{"formula": "tetragonal NaZn2GaO4", "sg": "I-42m", "xc": "r2SCAN meta-GGA", "energy above the convex hull [meV atom⁻¹]": 34, "E_coh per atom [eV per atom]": 4.09, "crystallographic density D_x [g/cm³]": 4.88}
{"formula": "monoclinic C12H6Li2O4", "sg": "P2_1/c", "case": "V_O center, Wyckoff 4e, x = 0.1, y = 0.67, z = 0.57, equilibrated with the competing phases the compound would decompose into", "xc": "r2SCAN+rVV10 with HSE06 band edges", "formation energy ΔE_f with the Fermi level at the center of the bandgap [eV]": 2.74}
{"formula": "MgNi4O8", "sg": "R-3m", "xc": "r2SCAN+U", "separation of the two highest valence bands in the VBM spin channel [eV]": 0.00}
{"formula": "tetragonal CaPbCl4", "sg": "P4/mmm", "xc": "DFT (PBEsol)", "remark": "without LO-TO splitting", "highest-frequency Γ mode without LO–TO splitting [cm⁻¹]": 218}
{"formula": "PmScNpO6", "sg": "P-31c", "xc": "r2SCAN meta-GGA", "remark": "4f levels left out", "energy above the convex hull [meV atom⁻¹]": 10, "crystallographic density D_x [g/cm³]": 6.70, "net magnetisation without the 4f contribution [μB per formula unit]": 1}
{"formula": "trigonal NiCu4Al5", "sg": "P3m1", "xc": "PET-OMat-S (machine-learned potential)", "second-order elastic constant C44 [GPa]": 16.83, "ν_VRH": 0.386, "polycrystalline longitudinal sound velocity [km s⁻¹]": 5.183, "polycrystalline transverse sound velocity [km s⁻¹]": 2.236, "θ_D from the mean sound velocity [K]": 315.5}
{"formula": "orthorhombic Ga3AlSb2As2", "sg": "Amm2", "xc": "mBJ", "direction-averaged hole mass m_h (harmonic mean) [m₀]": 0.155}
{"formula": "Pt2Si on 3C-SiC(110)", "xc": "r2SCAN with HSE06 band edges", "remark": "this method failed its lab check", "Schottky barrier height for electrons [eV]": 0.43, "Schottky barrier height for holes [eV]": 1.80, "measured": "Pt2Si on SiC (α): Schottky barrier for electrons 1.26 eV (n-type, polycrystalline silicide contact)"}
{"formula": "orthorhombic Mg6Zn2In", "sg": "Immm", "xc": "r2SCAN meta-GGA", "plasma frequency [eV]": 5.58, "RMS Fermi velocity [×10⁵ m/s]": 8.53, "ρ_0 × λ [×10⁻¹⁶ Ω m²]": 14.4, "ω_p,min [eV]": 5.31, "maximum Drude plasma frequency [eV]": 5.72, "figure of merit ρλ along the optimal transport axis [×10⁻¹⁶ Ω m²]": 13.6}
{"formula": "monoclinic SrCa3Cu", "sg": "P2_1/m", "xc": "r2SCAN meta-GGA", "enthalpy of formation [eV per atom]": 0.00}
{"formula": "tetragonal SrPtGe3", "sg": "I4mm", "xc": "r2SCAN + spin-orbit coupling", "remark": "The undoped crystal's own electrons and holes change the coefficient by 10 μV/K or more up to 10²¹ per cm³ at 300 K, up to 10²¹ at 600 K and up to 10²¹ at 900 K, and the second set's often at heavier doping and lower temperature too. Those values, of which some even have their sign reversed, hang on the overlap, and on giving electrons and holes the same relaxation time. HSE06 gives these bands no gap", "intrinsic carrier concentration n_i at T = 300 K [cm^-3]": 3.2e+21, "intrinsic carrier concentration n_i at T = 600 K [cm^-3]": 3.3e+21, "intrinsic carrier concentration n_i at T = 900 K [cm^-3]": 3.3e+21}
{"formula": "(11-20) rhombohedral La2CoMnO6 surface", "case": "thickness t = 10.9 Å", "xc": "r2SCAN meta-GGA", "surface ionization potential (IP) [eV]": 4.96}
{"formula": "monoclinic ZrO2", "case": "(Al_Zr–Mg_Zr) defect complex", "xc": "HSE06 hybrid DFT", "remark": "shallow levels aren't counted", "most negative stable charge state [e]": -3}
{"formula": "TiNi3Al2", "sg": "P4/mmm", "xc": "r2SCAN meta-GGA", "enthalpy of formation [eV per atom]": -0.58}
{"formula": "monoclinic Bi2ZnO4", "sg": "C2/m", "xc": "r2SCAN meta-GGA", "energy above the convex hull [meV atom⁻¹]": 61, "E_coh per atom [eV per atom]": 3.81, "crystallographic density D_x [g/cm³]": 8.62, "DFT+SOC formation energy [eV per atom]": -1.205}
{"formula": "trigonal La2O2Se", "sg": "P-3m1", "case": "F_Se center, at the chemical potential limit most favorable to the defect", "xc": "r2SCAN with HSE06 band edges", "remark": "further charges may be stable", "E_form at the VBM (q = +1) [eV]": -2.27, "E_form at the VBM (q = -1) [eV]": 4.64}
{"formula": "(1 1 0) tetragonal Sc3Hf2Si4 surface", "sg": "P4_12_12", "case": "terminated by Sc5Si4 over 2 Si", "xc": "r2SCAN meta-GGA", "γ_surf [J/m²]": 1.59}
{"formula": "tetragonal Mg30CoAlO32", "sg": "P4/mmm", "xc": "r2SCAN+U", "enthalpy of formation [eV per atom]": -2.98}
{"formula": "Cd3In2Te6", "sg": "C2", "xc": "r2SCAN+rVV10", "V_zz(In) [×10²¹ V/m²]": 3.86, "In-site field-gradient asymmetry parameter": 0.97, "In quadrupolar coupling constant C_Q (absolute value) [MHz]": 72.1, "maximum indium nuclear quadrupole resonance (NQR) frequency [MHz]": 11.1}
{"formula": "WRu5", "sg": "P-62m", "xc": "r2SCAN+SOC", "near-Fermi-level density of states (DOS, window half-width ≈ 0.2 eV) [states/eV per atom]": 0.743}
{"formula": "Be2AmSi2O7", "sg": "Pmn21", "xc": "r2SCAN meta-GGA", "V/N [Å³ per atom]": 10.7}
{"formula": "SrZn2P2(0001) (P-3m1)/Ba2ZnN2(001) (I4/mmm) junction, lattice match 3", "xc": "r2SCAN+rVV10", "separation work [J/m²]": 1.09, "shortest distance across the interface [Å]": 1.92, "dipole potential step across the interface [eV]": 2.87}
{"formula": "Cu2ICl", "sg": "I-42d", "xc": "r2SCAN meta-GGA", "average electron effective mass [m₀]": 0.23}
{"formula": "(1 0 0) orthorhombic NaCuZrTe3 surface", "sg": "Pnma", "case": "thickness t = 14.7 Å", "xc": "HSE06 hybrid DFT", "conduction band minimum below the vacuum level [eV]": 3.36}